Crystal  Space group  System  Functional  Result
PtCu6Zn  P4/mmm  neutral Cu vacancy (site 1 of 2), 32-atom cell  HSE06  density of states within about 0.4 eV of the Fermi level 0.206 states/eV per atom
KLa$_2$TaO$_6$  C2/m, #12  -  r2SCAN  mean Bader charge (K) 0.84 e; mean Bader charge (La) 2.16 e; mean Bader charge (Ta) 2.84 e; mean Bader charge (O) -1.34 e
Sr$_3$SbAs  P2$_1$/c, #14  -  r²SCAN+rVV10  distance to the next valence band 0.07 eV
KVP$_2$S$_7$  C2, #5  -  r²SCAN + spin-orbit coupling  orbital moments (spins along b, V) -0.028 μB